DFT results

| Formula | Space group | Case | Functional | Remark | Result |
|---|---|---|---|---|---|
| Nb7Ru | I4/mmm, #139 | - | DFT-r2SCAN | metallic, and in good metals electrons carry most of the heat | electronic thermal conductivity κe at 300 K estimated using the Wiedemann-Franz law 59 W/(m K); Pugh's ductility index (B/G) 3.13; longitudinal speed of sound 5.54 km/s; shear wave velocity 2.62 km/s; average acoustic velocity 2.95 km/s; TD 339 K; minimum lattice contribution to the thermal conductivity 0.90 W/(m K) |
| AgI2 | P-1, #2 | - | r2SCAN+rVV10 | - | theoretical lowest direct bandgap 1.10 eV; theoretical Eg (with SOC) 0.94 eV |
| Sc2Pt8As | P4/mmm | neutral Sc vacancy, 33-atom cell, from the pure elements | DFT-PBEsol | - | E_form 5.86 eV |
| calcium fluoride | Fm-3m, #225 | nearest-neighbor Na_Ca–V_F pair | DFT-HSE06 | shallow levels aren't counted | highest stable charge state q_max 1 e; minimum stable defect charge q -2 e |
| BaRhO6I | P312 | neutral H interstitial, 27-atom cell | DFT-r2SCAN | - | maximum host-atom displacement 0.559 Å |
| MnPt12In3 | Im-3m, #229 | - | DFT-r2SCAN | - | largest atom-resolved magnetic moment 4.16 μB; magnetization 0.23 T; spin polarization ratio at the Fermi energy (absolute value) 6 %; energy change from FM to the most stable non-FM ordering 12 meV per magnetic atom |
| ordered CaNi2Sb0.5As1.5 | P-4m2, #115 | - | DFT-r2SCAN | - | Ca 3d partial density of states at the Fermi level per eV per Ca atom 0.28; Ni 3d partial density of states at the Fermi level per eV per Ni atom 0.73; Sb 5s partial density of states at the Fermi level per eV per Sb atom 0.074; Sb 5p partial density of states at the Fermi level per eV per Sb atom 0.33; As 4s partial density of states at the Fermi level per eV per As atom 0.058; As 4p partial density of states at the Fermi level per eV per As atom 0.42 |
| TaPd2Te3 bilayer | - | - | r2SCAN+rVV10 | this method failed a lab check: work of separation | work of separation W_sep 0.378 J m⁻² |
| RhPd4Pt4 | I4/mmm | - | DFT-r2SCAN | - | atomic volume 15.0 A^3/atom |
| Sr4SnS5 | I4 | - | DFT-r2SCAN | - | n (E ⊥ c) 2.300; refractive index for polarisation parallel to the c-axis 2.382 |
| AuBe5-type UNi5 | - | - | DFT-r2SCAN | - | density of electronic states at εF 0.60 per eV per atom |
| Ba4Mn3TiO12 | R-3m | at 300 K | r2SCAN+U | - | force from third-order IFCs as % of that from second-order IFCs at classical thermal displacements 14; four-phonon percentage of the total scattering rate of heat-carrying phonons 6; 100 × κC/(κP + κC) 10 |
| Pn-3m silver oxide (110)/Fm-3m potassium hexachloropalladate(IV) (110) | - | - | r2SCAN+rVV10 | - | W_sep 0.57 J m⁻²; shortest interatomic distance across the interface 2.33 Å; interfacial dipole energy -1.63 eV |
| KFe(CO)3(CN)3 | R-3 | - | DFT-HSE06 | - | theoretical monolayer band gap 6.19 eV |
| NiPdPuO6 | P-31c, #163 | - | r2SCAN+U | - | E_above_hull 97 meV/atom; crystal density 8.11 g/cm3; formation energy with SOC -1.651 eV/atom |
| LiSrAl3N4 | P-1 | - | DFT-r2SCAN | - | DOS effective mass md* of the conduction band 0.59 m_e; conduction-band effective DOS at 300 K 1.1e+19 cm⁻³; energy separation between the two lowest conduction bands 0.05 eV; hole effective mass 1.3 m_e; valence-band density-of-states effective mass 2.0 m_e; valence band effective density of states Nv at 300 K 7.1e+19 cm⁻³ |